Calculated properties

Mn$_2$CoNiGe$_2$ [P$\bar{6}$m2] by DFT (LDA) => unit-cell volume 68.96 Å³, number of atoms in the cell 6
Ga$_2$Te$_2$Se [Cc] by DFT-HSE06 => unit cell volume (20 atoms) 601.6 Å³, volume per atom 30.08 Å³
Ti$_3$VC$_3$ [Cmcm] by DFT-PBEsol => volume of the unit cell (28 atoms) 304.4 Å³
SnV$_7$(BO$_3$)$_8$ [R$\bar{3}$] by r2SCAN+U => volume of the conventional unit cell (hexagonal axes) 1103 Å³, number of atoms in the cell 120
Sc$_2$Ge$_2$Te$_5$ [P$\bar{3}$m1] by rev-vdW-DF2 => cell volume V 256.8 Å³, number of formula units Z 1
BeGeP$_2$ [I$\bar{4}$2d] by DFT (LDA) => volume of the unit cell 271.3 Å³, number of formula units Z 4, volume per atom 16.95 Å³
LaNi$_3$B [Imma] by DFT-r2SCAN => unit cell volume 286.6 Å³, number of formula units Z 4, volume per atom 14.33 Å³
YRh2Ga2 [Fmmm] by vdW-DF2 => volume of the unit cell (Z = 4) 387.2 Å³, volume per atom 19.36 Å³
CaMn$_2$PbO$_6$ [Amm2] by PBE+U => unit-cell volume (Z = 2) 241.4 Å³, volume per atom 12.07 Å³
PtCd$_4$ [Ccce] by PET-OMat-S (machine-learned potential) => unit cell volume 496.9 Å³, number of formula units Z 4
D022 TaPt3 [I4/mmm] by DFT-r2SCAN => volume of the unit cell 124.7 Å³, number of atoms in the cell 8
KSr2PuO6 [P21/c] by DFT-r2SCAN => unit cell volume (Z = 2) 326.6 Å³
SiO$_2$ (silica) [Pnma] by DFT-r2SCAN => volume of the conventional unit cell (Z = 4) 138.7 Å³
BaSrO2 [Fd-3m] by DFT-r2SCAN => unit cell volume 1238 Å³, number of formula units Z 16
Co3Cu5 [P-3m1] by DFT-r2SCAN => unit cell volume (24 atoms) 268.6 Å³
VW$_3$ [Cmmm] by DFT-PBEsol => conventional cell volume 120.5 Å³, number of formula units Z 2, volume per atom 15.06 Å³
Ba8P4SO [C2/m] by DFT-HSE06 => volume of the unit cell (28 atoms) 972.9 Å³
Sc$_9$Al$_3$N$_2$ [P$\bar{3}$m1] by DFT-r2SCAN => unit cell volume 259.3 Å³, number of formula units Z 1
HfScMn4Al8 [P4/mmm] by DFT-PBEsol => unit cell volume 206.0 Å³, number of atoms in the cell 14, volume per atom 14.71 Å³
PbCeAg2Br8 [P-1] by r2SCAN+rVV10 => volume of the conventional unit cell 378.7 Å³, number of formula units Z 1
Nb$_2$C (diniobium carbide) [P$\bar{3}$m1] by MS1 => unit cell volume (Z = 1) 42.06 Å³
Ta$_8$Co [I4/mmm] by SevenNet-l3i5 (machine-learned potential) => volume of the unit cell 313.1 Å³, number of atoms in the cell 18
TiZrHf6P2 [P4/mmm, no. 123] by DFT-HSE06 => volume of the unit cell 226.2 Å³, number of formula units Z 1
Co3Cu3Cd2N2 [P-4m2] by DFT-PBEsol => volume of the unit cell (10 atoms) 113.2 Å³, volume per atom 11.32 Å³
Na2Ba2ZrO5 [P4/mmm] by DFT-r2SCAN => unit-cell volume 163.1 Å³, number of atoms in the cell 10
Zr$_2$Ga$_6$C [Fm$\bar{3}$m] by DFT-PBEsol => cell volume V (Z = 4) 576.3 Å³
C$_6$H$_{14}$ClNO$_5$ [P2$_1$] by r2SCAN+rVV10 => cell volume V (54 atoms) 448.7 Å³
CdPdNiIn [F-43m] by BLYP => unit cell volume 285.7 Å³, number of atoms in the cell 16
Gd$_2$C (digadolinium carbide) [R$\bar{3}$m] by vdW-DF-cx => volume of the unit cell (hexagonal axes) 205.3 Å³, number of atoms in the cell 9
K$_2$Sc$_2$TiS$_6$ [C2/m] by DFT-r2SCAN => unit cell volume (Z = 2) 524.9 Å³
Na$_6$BiF$_{12}$ [P$\bar{1}$] by DFT-r2SCAN => volume of the unit cell 264.1 Å³, number of formula units Z 1
4H-zinc sulfide by DFT-PBE => unit cell volume (8 atoms) 161.4 Å³, volume per atom 20.17 Å³